Computed values

crystal & space group & functional & result \\
\hline
GaB$_{2}$AsSb$_{2}$ & P3m1 & PET-OMat-S (machine-learned potential) & conventional cell volume 119.8 Å³; number of formula units Z 1 \\
GdAgGe & P$\bar{6}$2m & LAK & conventional cell volume 200.5 Å³; number of formula units Z 3; volume per atom 22.28 Å³ \\
In$_{3}$Na$_{5}$O$_{4}$ & Cm & rev-vdW-DF2 & conventional cell volume 518.9 Å³; number of atoms in the cell 24; volume per atom 21.62 Å³ \\
Ca$_{5}$Y$_{4}$O$_{11}$ & C2/m & DFT-r2SCAN & conventional cell volume (Z = 2) 564.0 Å³ \\
Yb$_{2}$Te$_{4}$O$_{11}$ & C2/c & DFT-r2SCAN & conventional cell volume 967.0 Å³; number of formula units Z 4 \\
Sr$_{2}$ZnO$_{2}$Cl$_{2}$ & I4/mmm & DFT-r2SCAN & conventional cell volume 252.6 Å³; number of atoms in the cell 14 \\
BaMg$_{2}$AuGa & I4mm & DFT-r2SCAN & conventional cell volume 254.6 Å³; number of atoms in the cell 10 \\
In$_{2}$AlNP$_{2}$ & I$\bar{4}$m2 & HISS & conventional cell volume 238.1 Å³; number of atoms in the cell 12 \\
LaPd$_{2}$Sn$_{3}$ & Pbcm & DFT-r2SCAN & conventional cell volume 550.6 Å³; number of atoms in the cell 24 \\
RuRh$_{2}$Al$_{3}$ & P4/mmm & MACE-MPA-0 (machine-learned potential) & conventional cell volume (6 atoms) 81.29 Å³ \\
LiMgWPd$_{9}$ & I4/mmm & DFT-HSE06 & conventional cell volume (Z = 4) 716.6 Å³ \\
Ti$_{2}$Fe$_{4}$Al$_{3}$ & R$\bar{3}$m & DFT-PBEsol & conventional cell volume (hexagonal axes, 27 atoms) 354.8 Å³; volume per atom 13.14 Å³ \\
Hf$_{3}$S$_{4}$Te$_{2}$ & C2/m & r2SCAN+D3(BJ) & conventional cell volume (18 atoms) 474.5 Å³ \\
ZrTaNbN3 & C2 & DFT (LDA) & conventional cell volume 129.4 Å³; number of atoms in the cell 12 \\
PbHgF$_{6}$ & Amm2 & DFT-r2SCAN & conventional cell volume (Z = 2) 196.6 Å³; volume per atom 12.29 Å³ \\
CsCl-type RuAl & - & revTPSS & conventional cell volume (Z = 1) 26.44 Å³; volume per atom 13.22 Å³ \\
B$_{2}$O$_{3}$-II & - & DFT-HSE06 & conventional cell volume 148.6 Å³; number of atoms in the cell 20; volume per atom 7.430 Å³ \\
CeCu2Si2 & I4/mmm & MS1 & conventional cell volume 158.2 Å³; number of formula units Z 2 \\
TcAlGe & P4/nmm & DFT-r2SCAN & conventional cell volume (6 atoms) 85.62 Å³ \\
Ba$_{2}$TiPoO$_{6}$ & R3m & DFT-HSE06 & conventional cell volume (hexagonal axes, 30 atoms) 447.3 Å³ \\
KNaF$_{2}$ & P4/mmm & DFT-PBEsol & conventional cell volume 64.46 Å³; number of formula units Z 1 \\
ZrAgSn$_{2}$ & P4/mmm & DFT-PBEsol & conventional cell volume 83.09 Å³; number of formula units Z 1; volume per atom 20.77 Å³ \\
K3LiBr4 & R-3c & r2SCAN+rVV10 & conventional cell volume (hexagonal axes) 1546 Å³; number of formula units Z 6 \\
Mg$_{3}$Y$_{4}$Ga & P4/mmm & PET-OMat-S (machine-learned potential) & conventional cell volume 209.4 Å³; number of formula units Z 1 \\